[HSE] Rb3NpSe4 (P2/c): computed Eg (direct) = 1.07 eV
[HSE] sodium calcium orthophosphate (NaCaPO4) (Cmcm): computed Eg (direct) = 6.66 eV, computed band-gap energy (incl. SOC) = 6.66 eV
[HSE] AgCuHgSnSe4 (I-4): computed Eg (direct) = 0.27 eV, computed band-gap energy (incl. SOC) = 0.18 eV, computed minimum direct band gap with spin-orbit coupling = 0.18 eV
[HSE] AuIrF6 (P-1): computed Eg (direct) = 1.64 eV